Simulation summary

PBEsol+DMFT run on hexagonal Mn4SnC2As [P-6m2, No. 187], on the lattice of Mn4GeC2As finished: largest lasting moment of a d shell in the paramagnet = 1.192 μB, largest instantaneous moment of a d shell = 2.184 μB, mass enhancement of the quasiparticles = 2.534
r²SCAN run on ThNpS2 [R-3m] finished: sizes of spin moments (with spin-orbit coupling, Np) = 3.43 μB, net spin moment (with spin-orbit coupling) = 3.81 μB per formula unit